Computed values

compound  space group  method  remark  total-energy difference E − E(ordered P4mm) [meV/atom]
Co2AgCu  I-4m2  hybrid DFT (HSE06)  doubtful: it includes the strain energy of another functional's geometry  -11.47